Q: What does DFT-r2SCAN give for S2 Se4 Sn1 Ti1 Zr1 in Cm, no. 8 (remark: doubtful: it includes the strain energy of another functional's geometry)?
A: The energy of mixing from TiSn2S2Se4 and TiZr2S2Se4 in the C2/m structure is 10.15 meV/atom.